DFT results

Crystal & Space group & Method & Remark & Result \\
\hline
Y4Co4InGa & C2 & r2SCAN meta-GGA & another spin order may be lower & total magnetic moment per formula unit 1.94 μB \\
Mg$_3$AgAu$_6$ & P2$_1$/m & r2SCAN meta-GGA & - & magnetic moment 0.00 μB/formula unit \\
TlAg$_{16}$Al$_{15}$Se$_{24}$S$_8$ & P1 & r²SCANh & - & total magnetic moment 0.00 μB/formula unit \\
Tl$_3$Cu$_2$PdBr$_8$ & P$\bar{3}$m1 & r²SCAN+rVV10 & - & magnetic moment 0.55 μB/formula unit \\
MgZn2Ti2Nb2O12 & R-3 & HSE06 hybrid DFT & - & total magnetic moment per formula unit 0.00 μ_B \\
lithium tetrafluoroaluminate & P2$_1$/c & r2SCAN meta-GGA & - & magnetic moment 0.00 μB per formula unit \\
LiHf$_3$Se$_6$ & P$\bar{3}$1m & r²SCAN+rVV10 & - & magnetic moment per formula unit 0.00 μB \\
K$_3$SrMn$_2$Cl$_9$ & P$\bar{3}$m1 & r²SCAN+U+rVV10 & - & total spin moment per formula unit 0.00 μB \\
NbCrTi$_4$Si$_2$C$_8$ & Pm & DFT (PBEsol) & another spin order may be lower & magnetic moment per formula unit 1.70 μB \\
Ag17PdF9 & P3m1 & r2SCAN meta-GGA & - & total magnetic moment per formula unit 0.00 μ_B \\
InSnBSe$_5$ & P3 & r²SCAN+rVV10 & - & net magnetic moment 0.00 μB/formula unit \\
LiMo$_2$N$_3$ & P6$_3$22 & r2SCAN meta-GGA & - & total magnetic moment per formula unit 0.00 μB \\